First-principles data

Formula & Space group & System & Method & Remark & Result \\
\hline
lanthanum & Im-3m, cubic & - & r2SCAN & - & magnetic moment 0.56 Bohr magnetons per atom \\
SrPd2In & P63/mmc & +1% uniaxial strain along [11-20] & HSE06 & without LO-TO splitting & maximum zone-center phonon frequency (no LO-TO splitting) 176 cm^-1 \\
CdHgS$_4$Zn$_2$ & Cm, monoclinic & +1.5% axial strain in the [010] direction & GW (G0W0@HSE06) & - & calculated E$_g$^dir 2.377 eV \\
WTeSe & C2/m & at 600 K & r²SCAN+rVV10 & - & upper cut-off frequency enclosing 50% of the integrated spectral thermal conductivity κ(ω) 47 cm^-1; upper cut-off frequency enclosing 90% of the integrated spectral thermal conductivity κ(ω) 102 cm^-1 \\